CuSr2N (space group #63) was studied in DFT-r2SCAN, where its mean Sr Bader volume equals 20.3 Å³, its mean Cu Bader volume equals 30.5 Å³ and its mean N Bader volume equals 21.4 Å³.

Within DFT-r2SCAN, the La2N2Se(001) surface (space group #15) (terminated by half a layer of Se over La) is found to have an empty surface state depth below EC of 0.59 eV and a half the trace of the surface stress tensor (tensile positive) of 0.6 N/m.

Within HSE06+SOC, Sr3Mg2Cu2Sb4 (space group P-3m1) is found to have an undoped a-axis Seebeck coefficient at room temperature of 356 μV K⁻¹, an undoped a-axis Seebeck coefficient at 600 K of 162 μV K⁻¹ and an undoped a-axis Seebeck coefficient at 900 K of 100 μV K⁻¹.

Within r2SCAN with HSE06 band edges, the point defect F_O in BeCd2O3 (space group #36) (8b lattice site, (x, y, z) = (0.14, 0.19, 0.55), growth limit where this defect forms most easily) (remark: further charges may be stable) is found to have a formation energy ΔEf with the Fermi level at the center of the bandgap of -0.95 eV.